- MgZr in No. 221: DFT-r2SCAN total spin moment 0.00 μB/formula unit
- Sr4RhMnO8 in P4/mmm: DFT-r2SCAN (remark: another spin order may be lower) total spin moment 4.37 μB/formula unit
- MnSiTe3 in No. 148: r2SCAN+rVV10 total spin moment 4.0 μB/formula unit
- Hg9O2 in No. 12: r2SCAN+rVV10 total spin moment 0.00 μB/formula unit
- HgNi7 in No. 225: DFT-HSE06 (remark: another spin order may be lower) total spin moment 4.59 μB/formula unit
- CsRbRhCl4Br2 in I-4m2: DFT-r2SCAN (remark: another spin order may be lower) total spin moment 1.00 μB/formula unit
- pyrochlore Bi2O7Pt2: DFT-HSE06 total spin moment 0.00 μB/formula unit
- Ni7Ta in No. 225: mBEEF (remark: another spin order may be lower) total spin moment 2.37 μB/formula unit